DFT results

[r2SCAN + spin-orbit coupling] LiNb3O8 (space group P21/c), electrons (remark: The electrons are so heavy that they may hop rather than move in bands, which the calculation assumes): highest power factor over relaxation time (300 K) = 6.4 ×10¹⁰ W/(m K² s), highest power factor over relaxation time (600 K) = 8.4 ×10¹⁰ W/(m K² s)
[r2SCAN+rVV10] tetragonal AlInAs2(001) [zincblende (100)] grown on tetragonal CdSnAs2(100), fit 4: work of separation = 2.42 J/m², shortest distance across = 2.44 Å